With DFT (r2SCAN), we obtain for the (102) face of DyBi2O4Br [P4/mmm] (O termination above O and Bi) (remark: 4f levels left out) a mean in-plane tensile surface stress of 1.0 N/m. With DFT (r2SCAN), we obtain for the (0001) face of Ba2Mg(BO3)2 [R-3m] (Ba termination above BO3) a mean in-plane tensile surface stress of -0.1 N/m. Calculations on the (01-11) surface of Li3HoSb2 [P-3m1] (ending in half a plane of Li over Li and Sb) with DFT (r2SCAN) yield a mean in-plane tensile surface stress of 0.5 N/m. With DFT (r2SCAN), we obtain for the (201) face of Sc2MgGa2 [P4/mbm] (Ga termination above Sc) a mean in-plane tensile surface stress of 0.8 N/m. Calculations on the (110) surface of Zr2Cu [I4/mmm] (ending in Zr2Cu over Zr2Cu) with DFT (r2SCAN) yield a mean in-plane tensile surface stress of 1.7 N/m. With r2SCAN+rVV10, we obtain for the (100) surface of SrAgBiSe3 [P21/m] (ending in Ag over Se) a mean in-plane tensile surface stress of 0.5 N/m. Calculations on the (010) face of BaFeN2 [Cmce] (Fe termination above 2 N) with DFT (r2SCAN) yield a mean in-plane tensile surface stress of -0.3 N/m. With DFT (r2SCAN), we obtain for the (100) face of CuAgGa4 [P4/mmm] (half a plane of AgGa2 termination above CuGa2) a mean in-plane tensile surface stress of 0.1 N/m. With DFT (r2SCAN), we obtain for the (101) surface of Ag2CdGeS4 [I-42m] (ending in half a plane of Cd over S) a mean in-plane tensile surface stress of -0.2 N/m. With DFT (r2SCAN), we obtain for the (110) surface of SrAl2 [Imma] (ending in Al over Sr) a mean in-plane tensile surface stress of -0.3 N/m. Calculations on the (100) surface of lacunar spinel GaV4Se8 [F-43m] (ending in 4 Se over 2 V) with DFT (r2SCAN) yield a mean in-plane tensile surface stress of 0.1 N/m. Calculations on the (100) face of W3NiB3 [Cmcm] (W3NiB3 termination above W3NiB3) with DFT (r2SCAN) yield a mean in-plane tensile surface stress of 3.1 N/m.